Calculated properties

K on the Sr site in K2 O12 P4 Sr1 (space group I-4, no. 82) was studied in DFT-HSE06 (remark: further charges may be stable), where its transition level above valence band (0/-1) equals 0.80 eV and its transition level below conduction band (0/-1) equals 6.85 eV.
Within r2SCAN with HSE06 band edges, Br at the Se position in Sc2 Se3 (space group Fddd, no. 70) (16e site (0.37, 0.12, 0.12)) (remark: further charges may be stable) is found to have a transition level above valence band (+1/0) of 1.44 eV and a transition level below conduction band (+1/0) of 0.02 eV.
Within DFT-HSE06, Si on Hf's site next to a vacancy of O in HfZrO4 (space group Pc) (an ordered alloy) is found to have a transition level above valence band (+2/0) of 4.13 eV, a transition level below conduction band (+2/0) of 1.45 eV, a transition level above valence band (0/-1) of 4.76 eV, a transition level below conduction band (0/-1) of 0.82 eV, a transition level above valence band (-1/-2) of 4.80 eV and a transition level below conduction band (-1/-2) of 0.78 eV.
Within r2SCAN+rVV10 with HSE06 band edges, a Se monovacancy in 3R-WSe2 (3a position with (x, y, z) = (0, 0, 0.25)) is found to have a transition level above valence band (0/-1) of 1.10 eV and a transition level below conduction band (0/-1) of 0.44 eV.
Within r2SCAN with HSE06 band edges, Mg at the Sc position in O9 Sc2 Se3 (space group P63/m, no. 176) (remark: further charges may be stable) is found to have a transition level above valence band (0/-1) of 1.56 eV and a transition level below conduction band (0/-1) of 4.15 eV.
Within DFT-HSE06, Cd vacancy in Mg2Cd2Te3Se (space group C2) (remark: further charges may be stable) is found to have a transition level above valence band (+2/0) of 0.57 eV, a transition level below conduction band (+2/0) of 1.75 eV, a transition level above valence band (0/-1) of 0.95 eV, a transition level below conduction band (0/-1) of 1.38 eV, a transition level above valence band (-1/-2) of 0.97 eV and a transition level below conduction band (-1/-2) of 1.36 eV.
A Se monovacancy in Be2 Cd1 Se3 (space group Fdd2, no. 43) (Wyckoff position 16b at (0.0, 0.26, 0.14)) was studied in DFT-HSE06 (remark: further charges may be stable), where its transition level above valence band (+2/0) equals 1.43 eV, its transition level below conduction band (+2/0) equals 1.91 eV, its transition level above valence band (0/-1) equals 2.79 eV, its transition level below conduction band (0/-1) equals 0.55 eV, its transition level above valence band (-1/-2) equals 3.22 eV and its transition level below conduction band (-1/-2) equals 0.12 eV.
Within DFT-HSE06, a N–Cu defect pair (N(O)–Cu(i)) in low quartz (SiO2) (remark: the host may rearrange around N_O–Cu_i(-2)) is found to have a transition level above valence band (0/-2) of 6.82 eV and a transition level below conduction band (0/-2) of 0.97 eV.
Zr at the Y position in Cu1 O6 Y3 (space group P-1, no. 2) (1a position with (x, y, z) = (0, 0, 0)) was studied in DFT-HSE06 (remark: further charges may be stable), where its transition level above valence band (+1/0) equals 1.17 eV and its transition level below conduction band (+1/0) equals 1.08 eV.
Within r2SCAN with HSE06 band edges, F at the O position in Au2 Ca1 O4 (space group I41/a, no. 88) (remark: further charges may be stable) is found to have a transition level above valence band (+1/0) of 2.04 eV, a transition level below conduction band (+1/0) of 1.31 eV, a transition level above valence band (0/-1) of 2.67 eV and a transition level below conduction band (0/-1) of 0.68 eV.
Within DFT-HSE06, Cu on the Al site in Al2 Cu2 Se1 Te3 (space group C2, no. 5) is found to have a transition level above valence band (-1/-2) of 0.78 eV and a transition level below conduction band (-1/-2) of 1.27 eV.
Within DFT-HSE06, Br at the S position in Ba1 S2 (space group C2/c, no. 15) is found to have a transition level above valence band (+1/0) of 1.68 eV, a transition level below conduction band (+1/0) of 1.03 eV, a transition level above valence band (0/-1) of 1.73 eV and a transition level below conduction band (0/-1) of 0.97 eV.